DFT results

We ran r2SCAN+rVV10 with HSE06 band edges on N on Te's site in Rb5LiO2Te [P4/mmm] (in the growth that favours it most) (remark: further charges may be stable) and found that its E$_{form}$ (E$_F$ at midgap) is 3.03 eV.

We ran DD-RSH-CAM on V$_{\mathrm{Ca}}$ in CaGeMg$_3$N$_4$ [Cm] and found that its (-/2-) charge transition level above the VBM is 1.53 eV and its (-/2-) charge transition level below the CBM is 1.37 eV.

We ran DFT-PBEsol on rhombohedral Ba$_2$BiO$_6$Ta (-1% isotropic strain within the (10-10) plane) and found that its lowest zone-centre optic mode frequency (negative when imaginary) is 62.72 cm-1, its direction-averaged optical dielectric constant is 5.701 and its long-wavelength index of refraction (isotropic average) is 2.388.

When conduction-band electrons in silver bismuth sulfide (AgBiS$_2$) [R-3m] is calculated with HSE06 with spin–orbit coupling, the S at carrier concentration 1e+18 cm⁻³ and T = 900 K is 41 μV K⁻¹, the S at carrier concentration 1e+19 cm⁻³ and T = 900 K is -310 μV K⁻¹, the S at carrier concentration 1e+20 cm⁻³ and T = 900 K is -191 μV K⁻¹ and the S at carrier concentration 1e+21 cm⁻³ and T = 900 K is -79 μV K⁻¹.

When the Ca-Ir-In compound Ca$_4$IrIn [P-1] is calculated with DFT (r2SCAN), the mean atomic volume is 29.7 Å3/atom.

When the W-Au-Pd compound W$_2$AuPd$_3$ [Pmm2] (ε_[001] = +0.8%, uniaxial) is calculated with CHGNet 0.3.0 (machine-learned potential), the mean atomic volume is 15.8 Å3/atom.

We ran DFT (r2SCAN) on V$_{\mathrm{Nb}}^{0}$ in schiavinatoite (BNbO$_4$) (Nb-rich) and found that its energy of formation is 17.22 eV.

We ran DFT (r2SCAN) on barium strontium cobalt nitride (Ba$_4$SrCo$_2$N$_4$) [P2$_1$/c] and found that its formation enthalpy is -0.60 eV/atom.

We ran r2SCAN with spin–orbit coupling on cobalt ruthenium indium carbide (Co$_2$RuInC) [P4/mmm] and found that its Co orbital moment for magnetization along the a axis is 0.043 Bohr magnetons.

When titanium manganese cobalt germanide (TiMnCoGe) [F-43m] is calculated with DFT (r2SCAN), the B/G is 1.66, the P-wave velocity V$_P$ is 7.02 km s⁻¹, the shear-wave speed c$_s$ is 4.06 km s⁻¹, the average sound velocity is 4.50 km s⁻¹, the Debye temperature θ$_D$ is 586 K and the minimum phonon thermal conductivity is 1.6 W/(m·K).

We ran DFT-PBEsol on Ba$_3$OSi [Imma] (remark: without LO-TO splitting) and found that its highest phonon wavenumber at q = 0 (without LO–TO splitting) is 310 cm-1.

When sodium cerium copper chloride (NaCeCuCl$_6$) [C2/c] is calculated with hybrid DFT (HSE06), the theoretical bandgap is 1.27 eV.

When CrF$_6$Xe [P2$_1$/c] is calculated with r2SCAN+U+rVV10, the bulk modulus B is 18 GPa.

When Fm-3m Ag(100) on Ia-3d Y3Al5O12(110) is calculated with r2SCAN+rVV10, the shortest interatomic distance across the interface is 2.25 angstrom.

We ran r2SCAN+rVV10 on Fddd Sc2Te3(001) on I4mm Pb2ZrTiO6(100) [perovskite (110)] and found that its shortest interatomic distance across the interface is 1.91 angstrom.

We ran DFT (r2SCAN) on scandium silver carbide (Sc$_2$AgC) [R-3m] and found that its ⟨ε$_2$^inter⟩ (800–2500 nm) is 17.